Calculated properties

Formula; Space group; System; Method; Result; experiment
SrCaZnN2; Cmcm, No. 63; -; GGA-PBEsol; V/N 17.2 Å^3/atom; -
CdCl2-type cobaltous chloride; -; uniaxially strained by +0.8% along [11-20]; LDA+U; maximum atom-resolved spin moment 2.692 μ_B; unstrained CoCl2 (rhombohedral, R-3m): ordered moment = 3.1 μB (for Co, neutron diffraction)